DFT results

Ta4Nb3 in I4/mmm by MS-PBEl => unit-cell volume (14 atoms) 248.8 Å³